{"formula": "ZnCrB2O6", "sg": "R-3, no. 148", "xc": "r²SCAN+U", "DOS effective mass m_d* of the conduction band [m_e]": 1.0, "conduction band effective density of states N_c at 300 K [cm^-3]": 2.7e+19, "energy of the next same-spin conduction band above the lowest conduction band [eV]": 3.40, "energy separation to the opposite-spin conduction band minimum [eV]": 2.25, "hole effective mass [m_e]": 3.4, "hole DOS effective mass [m_e]": 6.4}
{"formula": "C4H4BaO6", "sg": "P2_1/c, no. 14", "xc": "r²SCAN+rVV10", "DOS effective mass m_d* of the conduction band [m_e]": 6.1, "conduction band effective density of states N_c at 300 K [cm^-3]": 3.8e+20, "energy separation to the next conduction band [eV]": 0.00, "hole effective mass [m_e]": 3.7, "hole DOS effective mass [m_e]": 6.9, "N_v at 300 K [cm^-3]": 4.5e+20}
{"formula": "CeCsCl5", "sg": "C2/c, no. 15", "xc": "r²SCAN+rVV10", "DOS effective mass m_d* of the conduction band [m_e]": 46, "conduction band effective density of states N_c at 300 K [cm^-3]": 7.8e+21, "energy separation to the next conduction band [eV]": 0.00, "hole effective mass [m_e]": 5.1, "hole DOS effective mass [m_e]": 6.5, "N_v at 300 K [cm^-3]": 4.1e+20}
{"formula": "DyBa2SbO6", "sg": "Fm-3m, no. 225", "xc": "DFT (r2SCAN)", "DOS effective mass m_d* of the conduction band [m_e]": 0.40, "conduction band effective density of states N_c at 300 K [cm^-3]": 6.4e+18, "energy separation to the next conduction band [eV]": 0.57, "hole effective mass [m_e]": 2.2, "hole DOS effective mass [m_e]": 7.3, "N_v at 300 K [cm^-3]": 4.9e+20}
{"formula": "Pd3ZnO6", "sg": "Cmmm, no. 65", "xc": "DFT (r2SCAN)", "DOS effective mass m_d* of the conduction band [m_e]": 0.66, "conduction band effective density of states N_c at 300 K [cm^-3]": 1.4e+19, "energy separation to the next conduction band [eV]": 0.27, "hole effective mass [m_e]": 1.3, "hole DOS effective mass [m_e]": 2.7, "N_v at 300 K [cm^-3]": 1.1e+20}
{"formula": "scheelite-type MoBaO4", "xc": "DFT (r2SCAN)", "DOS effective mass m_d* of the conduction band [m_e]": 4.6, "conduction band effective density of states N_c at 300 K [cm^-3]": 2.5e+20, "energy separation to the next conduction band [eV]": 0.00, "hole effective mass [m_e]": 4.5, "hole DOS effective mass [m_e]": 9.3, "N_v at 300 K [cm^-3]": 7.1e+20}
{"formula": "sanbornite (BaSi2O5)", "xc": "DFT (r2SCAN)", "DOS effective mass m_d* of the conduction band [m_e]": 0.48, "conduction band effective density of states N_c at 300 K [cm^-3]": 8.5e+18, "energy separation to the next conduction band [eV]": 0.73, "hole effective mass [m_e]": 4.2, "hole DOS effective mass [m_e]": 8.1, "N_v at 300 K [cm^-3]": 5.8e+20}
{"formula": "Rb2Zn(SO4)2·6H2O", "sg": "P21/c", "xc": "DFT (r2SCAN)", "DOS effective mass m_d* of the conduction band [m_e]": 0.52, "conduction band effective density of states N_c at 300 K [cm^-3]": 9.3e+18, "energy separation to the next conduction band [eV]": 0.88, "hole effective mass [m_e]": 19, "hole DOS effective mass [m_e]": 15, "N_v at 300 K [cm^-3]": 1.4e+21}